Calculated properties

- NbCr4C5 in R-3m: PET-OMat-S (machine-learned potential) unit cell volume (hexagonal axes) 272.9 Å³, number of formula units Z 3
- orthorhombic silicon(IV) sulfide: DFT-PBE cell volume V 396.7 Å³, number of atoms in the cell 12
- trigonal Au-Cu-Sn compound Au$_{5}$CuSn$_{6}$ in P-31m: DFT-PBEsol unit cell volume (12 atoms) 262.0 Å³, volume per atom 21.83 Å³
- monoclinic RbCuU$_{2}$V$_{2}$O$_{12}$ in P2$_{1}$/c: DFT-r2SCAN unit cell volume (36 atoms) 672.8 Å³
- orthorhombic dimagnesium silicate in Imm2: DFT-r2SCAN volume of the conventional unit cell (14 atoms) 142.4 Å³, volume per atom 10.17 Å³
- CSe2 in P42/mnm: r2SCAN+D3(BJ) cell volume 185.7 Å³, number of formula units Z 2, volume per atom 30.95 Å³
- tetragonal Sr-Ag-In compound SrAg$_{5}$In in I-4m2: DFT-r2SCAN volume of the conventional unit cell (Z = 2) 293.8 Å³, volume per atom 20.98 Å³
- rhombohedral perovskite lanthanum gallium oxide: PET-MAD-S 1.6 (machine-learned potential) volume of the unit cell (hexagonal axes) 352.7 Å³, number of atoms in the cell 30, volume per atom 11.76 Å³
- LaYAl2O6 in Imm2: MACE-MPA-0 (machine-learned potential) unit cell volume (Z = 2) 216.9 Å³, volume per atom 10.84 Å³
- orthorhombic ScInGaAl$_{2}$N$_{5}$ in C222$_{1}$: DFT-r2SCAN unit cell volume 492.9 Å³, number of atoms in the cell 40
- MgAu3 in Pm-3m: EAM (force field) cell volume V (Z = 1) 70.39 Å³
- cubic Sc-Cu-Ru compound Sc$_{4}$Cu$_{3}$Ru in Im-3m: DFT-PBEsol unit-cell volume (16 atoms) 261.7 Å³
- cubic potassium tetrathioarsenate in I-43m: HSEsol volume of the unit cell 438.6 Å³, number of atoms in the cell 16, volume per atom 27.41 Å³
- orthorhombic Au-Cu-In compound Au$_{2}$CuIn in Pmmn: PET-OMAD-S (machine-learned potential) unit cell volume (Z = 2) 133.1 Å³
- monoclinic La-Rh-Ga compound La$_{3}$Rh$_{4}$Ga$_{2}$ in C2/m: DFT-r2SCAN volume of the conventional unit cell 380.2 Å³, number of atoms in the cell 18
- ullmannite-type PdSbSe: DFT-r2SCAN unit cell volume 260.8 Å³, number of formula units Z 4
- hexagonal Ca$_{2}$HfO$_{4}$ (calcium hafnium oxide) in P-62m: DFT-r2SCAN cell volume V 268.2 Å³, number of formula units Z 3
- Au5SnAs2 in Immm: PET-MAD-S 1.6 (machine-learned potential) conventional cell volume 319.3 Å³, number of formula units Z 2
- monoclinic aluminium orthovanadate in C2/m: DFT-HSE06 unit-cell volume 253.8 Å³, number of formula units Z 4
- L12 UPb$_{3}$: DFT-HSE06 (remark: not the ground state; doubtful: the cell isn't fully relaxed) unit cell volume (Z = 1) 116.6 Å³, volume per atom 29.16 Å³
- gallium monoarsenide: DFT-PBEsol unit cell volume 181.3 Å³, number of formula units Z 4
- cubic La-Rh-Bi compound La$_{12}$Rh$_{6}$Bi in Im-3: DFT-r2SCAN volume of the unit cell (38 atoms) 1133 Å³
- tetragonal Fe-Ti-Ga compound FeTi$_{2}$Ga$_{2}$ in P4/mbm: SevenNet-0 (machine-learned potential) conventional cell volume 153.2 Å³, number of formula units Z 2
- hexagonal Mn$_{2}$Mo$_{3}$O$_{8}$ (manganese molybdenum oxide) in P6$_{3}$mc: r2SCAN+U conventional cell volume 300.0 Å³, number of formula units Z 2, volume per atom 11.54 Å³